Calculated properties

compound, space group, case, method, result
BaPdP, No. 187, "(112̄0) surface, 8.3 Å film", PBEsol, density of states within about 0.2 eV of the Fermi level 0.683 states/eV per atom
Ga₂AlAsSb₂, No. 156, +0.75% uniaxial strain along [0001], PBEsol, "density of states within about 0.2 eV of the Fermi level 0.036 states/eV per atom; energy relative to the unstrained cell 0.475 meV/atom; uniaxial stress, positive in tension 0.760 GPa"